Computed values

Q: What does r²SCAN+U+rVV10 give for Ga2VBr8 [C2/m]?
A: The elastic stiffness C11 is 19.0 GPa, the elastic stiffness C12 is 10.4 GPa, the elastic stiffness C13 is 5.3 GPa, the elastic stiffness C22 is 11.5 GPa, the elastic stiffness C23 is 5.8 GPa and the elastic stiffness C33 is 43.8 GPa.

Task: estimate the r²SCAN+rVV10 result for TaS3 (tantalum trisulfide) [C2/m].
Answer: elastic stiffness C44 34.4 GPa, elastic stiffness C55 14.0 GPa, elastic stiffness C66 9.3 GPa, elastic stiffness C15 -2.8 GPa, elastic stiffness C25 -2.7 GPa and elastic stiffness C35 -4.1 GPa